| Crystal | Theory | Remark | Allen-Feldman thermal conductivity (100 K) [W/(m K)] | Allen-Feldman thermal conductivity (150 K) [W/(m K)] | Allen-Feldman thermal conductivity (200 K) [W/(m K)] | Allen-Feldman thermal conductivity (250 K) [W/(m K)] | Allen-Feldman thermal conductivity (400 K) [W/(m K)] | Allen-Feldman thermal conductivity (500 K) [W/(m K)] |
|---|---|---|---|---|---|---|---|---|
| amorphous zinc germanium gallium tungsten oxide (Ge/(Zn+Ge+Ga+W) = 0.3, Ga/(Zn+Ge+Ga+W) = 0.12, W/(Zn+Ge+Ga+W) = 0.1) | r²SCAN+rVV10 | a learned potential made the glass; this method failed its lab check; its conductivities tend to be low | 0.402 | 0.511 | 0.580 | 0.625 | 0.699 | 0.723 |